Compound	Symmetry	Theory	Result
orthorhombic Cd₃PAs	Cmme, orthorhombic	DFT (PBE)	volume of the unit cell (20 atoms) 516.2 Å³; volume per atom 25.81 Å³
tetragonal MgIn₂GeN₄	I4̄2m, tetragonal	PET-OMAD-S (machine-learned potential)	volume of the conventional unit cell 217.4 Å³; number of formula units Z 2
hexagonal ScAgGe	P6̄2m, hexagonal	PET-OMat-S (machine-learned potential)	unit cell volume 168.5 Å³; number of formula units Z 3; volume per atom 18.72 Å³
TaW2SiMo2	I4/mmm	r2SCAN+D3(BJ)-ATM	unit cell volume (24 atoms) 370.6 Å³